DFT results

compound; symmetry; functional; result
BaIr2P2; I4/mmm; DFT-r2SCAN; "average on-site force constant of Ba 52 N/m; average on-site force constant of Ir 253 N/m; average on-site force constant of P 177 N/m"
Zn4SiS6; Cc; DFT-r2SCAN; "optical permittivity ε_opt 5.63; phonon contribution to the static permittivity 4.47; refractive index n 2.37; refractive index anisotropy (Δn) 0.025; sub-bandgap reflectance 0.166; electronic polarisability 31.4 Å³ per formula unit"